| Formula | Space group | Case | Method | Remark | Result |
|---|---|---|---|---|---|
| ilmenite-type LiAsO3 | R-3, No. 148 | - | r2SCAN+rVV10 | - | bulk modulus 112 GPa |
| PbPt(SO4)2 | C2/m, No. 12 | - | r2SCAN | - | mean Bader charge (Pb) 1.61 e; mean Bader charge (Pt) 1.05 e; mean Bader charge (S) 4.03 e; mean Bader charge (O) -1.34 e |
| NiMn4O8 | C2/m, No. 12 | at 600 K | r2SCAN+U | - | median speed (heat carriers along the worst direction) 2.4 km/s; median lifetime (heat carriers along the worst direction) 7.6 ps |
| tetragonal LaOF(100)/orthorhombic Zn2SnO4(001) [spinel (100)] heterointerface | - | - | r2SCAN+rVV10 with HSE06 band edges | - | valence offset (film less substrate) -0.30 eV; conduction offset (film less substrate) 3.28 eV |
| LaPd7Cu5 | Imm2, No. 44 | - | r2SCAN | - | shear modulus 50.6 GPa; Young's modulus 137 GPa; Poisson ratio 0.35; density 10.3 g/cm³; hydrostatic bulk modulus 151 GPa; universal anisotropy index 0.09 |
| K2CuNiF6 | P4/mmm, No. 123 | - | r2SCAN+U | - | magnetisation 0.090 T; spin polarisation at Fermi level 100 % |
| a-Si–O (33.3 at.% Si and 66.7 at.% O) | - | chromium on the silicon site (Cr_Si), mean over sites, Fermi level at the valence band's top, against bcc Cr and Si | r2SCAN | the same calculation in HSE06 failed its lab check; a learned potential made the glass | formation energy (charge +2) 3.24 eV; formation energy (charge +1) 2.56 eV; formation energy (charge 0) 3.68 eV; formation energy (charge -1) 7.49 eV; formation energy (charge -2) 13.93 eV |
| IrPSe | Pmn2_1, No. 31 | - | r2SCAN | - | distance to the next valence band 0.31 eV |
| Ca2NiRhZn | Imm2, No. 44 | - | r2SCAN | - | interband ε2 (0.5 eV) 48; interband ε2 (0.75 eV) 31; interband ε2 (1 eV) 21; interband ε2 (1.25 eV) 23; interband ε2 (1.5 eV) 18; interband ε2 (2 eV) 14 |
| CaCoSiH | P4/nmm | - | r2SCAN | - | shear modulus 53 GPa; Young's modulus 127 GPa |
| B8 MgTe | - | - | r2SCAN+rVV10 shifted to the HSE06 gap | - | refractive index at 589 nm (across c) 3.09; refractive index at 589 nm (along c) 3.12 |
| MgAu5In2 | I4/mmm, No. 139 | - | r2SCAN | - | unscreened plasma energy of free electrons 7.52 eV; least unscreened plasma energy over polarisations 6.65 eV; plasmonic quality −ε1/ε2 at 633 nm 1.3; sunlight absorbed by an opaque piece 19 %; daylight through a 10 nm film 22 %; width of hyperbolic range 0.00 eV |
| CaLa4Mg2 | R-3m, No. 166 | - | r2SCAN | - | mean Bader basin volume (Ca) 19.0 Å³; mean Bader basin volume (La) 36.4 Å³; mean Bader basin volume (Mg) 39.3 Å³ |
| Bi2CuAlS5 | Cmc21 | - | r2SCAN | - | mean electron mass 0.90 m_e |
| Ge3Si | P-4m2 | +3% uniaxial strain along [001], other dimensions held | GFN1-xTB (tight binding) | doubtful: the gap is so narrow that the bands may be crossed or inverted | calculated band gap 0.14 eV |
| Zr2CrAl3 | P6_3/mmc, No. 194 | - | r2SCAN | - | field gradient Vzz (Zr) 0.36 ×10²¹ V/m²; field gradient's asymmetry (Zr) 0.00; quadrupole coupling size (Zr) 1.53 MHz; highest NQR line (Zr) 0.458 MHz; field gradient Vzz (Cr) 2.53 ×10²¹ V/m²; field gradient's asymmetry (Cr) 0.00 |